Simulation summary

Calculations on F substituting for O (FO) in a-Y40O60 (average over sites, Fermi level at the valence band maximum, referenced to the F2 and O2 molecules) with HSE06 (remark: this method failed its lab check; a learned potential made the glass) yield a formation energy (charge +1) of -3.96 eV.

With r2SCAN, we obtain for Mn substituting for Zr (MnZr) in a-Zr18.18Al18.18O63.64 (mean over sites, Fermi level at the valence band's top, against δ-Mn and ω-Zr) (remark: the same calculation in HSE06 failed its lab check; a learned potential made the glass) a formation energy (charge +1) of 5.83 eV, a formation energy (charge 0) of 5.99 eV, a formation energy (charge -1) of 7.25 eV and a formation energy (charge -2) of 9.76 eV.

Calculations on the C interstitial (C(i)) in a-Al25Hf12.5O62.5 (site-mean value, E_F = 0 eV relative to the VBM, graphite as the carbon reservoir) with r2SCAN (remark: the same calculation in HSE06 failed its lab check; a learned potential made the glass) yield a formation energy (charge -2) of 10.44 eV, a formation energy (charge -3) of 14.09 eV and a formation energy (charge -4) of 17.01 eV.

Calculations on the Na interstitial (Na(i)) in a-Si33.33O66.67 (averaged over sites, E_F = E_VBM, μ_Na from bcc Na) with r2SCAN (remark: the same calculation in HSE06 failed its lab check; a learned potential made the glass) yield a formation energy (charge +1) of -4.89 eV and a formation energy (charge 0) of 0.96 eV.